formula & space group & case & method & remark & result & measured \\
\hline
Ba$_{6}$ZrO$_{8}$ & Fm$\bar{3}$m & - & SevenNet-0 (machine-learned potential) & - & heat of formation -2.75 eV/atom & - \\
tetragonal strontium tungstate & - & - & r2SCAN+D3(BJ) & - & lowest Γ-point phonon frequency excluding acoustic modes (imaginary reported as negative) 74.59 1/cm; mean electronic dielectric constant ε$_{∞}$ 3.375; directionally averaged long-wavelength refractive index 1.837; n$_{e}$ − n$_{o}$ 0.010 & refractive index = 1.8618 (at 589 nm, in the basal plane) \\
Y6TeSe3S2 & C2/m & - & r²SCAN & - & unscreened free-carrier plasma energy ħω_p 3.66 eV; minimum unscreened ħω_p over polarizations 3.01 eV; lowest plasmon frequency 2.73 eV; width Δ(ħω) of the transparency band above the plasmon 0.00 eV; plasmonic quality factor −ε$_{1}$/ε$_{2}$ at 633 nm 1.1; opaque-surface solar absorptance α$_{sol}$ 39 % & - \\
Ti$_{6}$WO$_{15}$ & P2$_{1}$/m & - & r2SCAN+rVV10 & - & bulk modulus B$_{0}$ 138 GPa & - \\
Ca$_{3}$Ni$_{3}$Ga & Cmcm & - & r²SCAN & - & N_3d(E$_{F}$) of Ca in states/(eV·Ca atom) 0.28; N_3d(E$_{F}$) of Ni in states/(eV·Ni atom) 0.46; N_4s(E$_{F}$) of Ga in states/(eV·Ga atom) 0.065; N_4p(E$_{F}$) of Ga in states/(eV·Ga atom) 0.50 & - \\
NiAs-type MgTe & P63/mmc & I on Te's site & HSE & - & (+/0) level relative to the valence band maximum 1.50 eV; (+/0) level's depth below the conduction band minimum 0.01 eV & - \\
BaMgOPo & P6$_{3}$mc & - & PBEsol+D3(BJ)-ATM+SOC & - & volume 26.8 Å³/atom & - \\
Mg2SnSiP4 & I-4 & - & r²SCAN & - & NLO coefficient d$_{powder}$ 41.8 pm/V; max. d$_{SHG}$ (all polarizations parallel) 57.1 pm/V; Miller's delta 0.124 pm/V & - \\
InGaNSb & Pmn2$_{1}$ & - & GGA-PBEsol & without LO-TO splitting & highest phonon wavenumber at q = 0 (without LO–TO splitting) 613 1/cm & - \\
(310) germanium ditelluride surface & Ibam & - & r2SCAN+rVV10 & - & surface energy 0.18 J/m2 & - \\
La$_{2}$CuAuAl$_{6}$ & P4mm & - & r²SCAN & - & plasma frequency 4.04 eV; v$_{F}$,rms 7.04 ×10⁵ m/s; interconnect figure of merit ρλ 22.7 ×10⁻¹⁶ Ω m²; smallest principal plasma frequency 3.59 eV; largest principal plasma frequency 4.25 eV; resistivity–mean free path product along the best axis 20.8 ×10⁻¹⁶ Ω m² & - \\
Pd$_{4}$Se & Fdd2 & - & r²SCAN & - & plasma frequency 2.62 eV; v$_{F}$,rms 2.99 ×10⁵ m/s; interconnect figure of merit ρλ 24.0 ×10⁻¹⁶ Ω m²; smallest principal plasma frequency 1.94 eV; largest principal plasma frequency 3.03 eV; resistivity–mean free path product along the best axis 19.6 ×10⁻¹⁶ Ω m² & - \\
Co5Ga & C2/m & - & r²SCAN & - & elastic modulus c$_{11}$ 298 GPa; elastic modulus c$_{12}$ 162 GPa; elastic modulus c$_{13}$ 99.4 GPa; elastic modulus c$_{22}$ 234 GPa; elastic modulus c$_{23}$ 173 GPa; elastic modulus c$_{33}$ 300 GPa & - \\
LaRuSi3 & I4mm & - & r2SCAN+rVV10 & - & theoretical density 5.99 g/cm³; energy relative to competing phases 3 meV/atom; cohesive energy per atom 5.82 eV/atom; DOS(E$_{F}$) 0.36 per eV per atom & - \\
ScHfAu$_{4}$ & C2/m & spin-orbit: if heavy & Ziman's formula (on r2SCAN's electron-phonon coupling, with PBEsol's spin-orbit correction) & - & phonon-limited TCR at 300 K (r2SCAN, including any SOC correction) 0.346 % per K & - \\
SmZrF$_{7}$ & P2$_{1}$/c & at T = 300 K & r²SCAN & - & lattice heat conductivity 1.7 W/m-K; lattice thermal conductivity without isotope scattering 1.7 W/m-K; phonon thermal conductivity κ$_{ph}$ in grains of size 100 nm 1.5 W/m-K; lattice thermal diffusivity 0.78 mm²/s; C$_{V}$ per unit volume 2.24 MJ/(m³ K); heat-capacity-weighted anharmonic linewidth-to-frequency ratio in percent 4.3 & - \\
SrTaF7 & P21/m & Li on Sr's site, in the growth that favours it most & r2SCAN with HSE06 band edges & further charges may be stable & midgap formation energy 0.25 eV & - \\
Ca$_{2}$AuGa$_{3}$ & Cm & uniaxial strain ∥ [001]: -1.6% & MACE-MPA-0 (machine-learned potential) & without LO-TO splitting & highest phonon wavenumber at q = 0 (without LO–TO splitting) 176 1/cm & - \\
Nb9W & P21/m & - & r²SCAN & - & electric field gradient V$_{zz}$ at W 1.60 ×10²¹ V/m²; EFG asymmetry (W) 0.47 & - \\
PtPd$_{6}$Ag & Fm$\bar{3}$m & - & EAM (force field) & - & volume 14.9 Å³/atom & - \\
a-Ge$_{49}$Sb$_{18}$Se$_{33}$ & - & - & r2SCAN+rVV10 & a learned potential made the glass & density (d) 5.142 g/cm³; Young's modulus 38.602 GPa; mean coordination number (MCN) 3.240; average nearest-neighbor bond length 2.557 angstrom; formation energy relative to the pure elements -0.010 eV/atom & - \\
(310) Ni$_{3}$SnN surface & Pm$\bar{3}$m & without spin polarization & r²SCAN & - & surface energy 0.78 J/m2 & - \\
Na$_{3}$WO$_{4}$F & Pnma & - & r²SCAN & - & W–O nearest-neighbor distance 1.78 angstrom; Na–F nearest-neighbor distance 2.22 angstrom & - \\
RbCdPO$_{4}$ & P2$_{1}$/m & - & r²SCAN & - & number of electrons in occupied 2p states per O atom 5.1; centroid of the occupied O 2p PDOS (E$_{VBM}$ = 0) -2.37 eV & - \\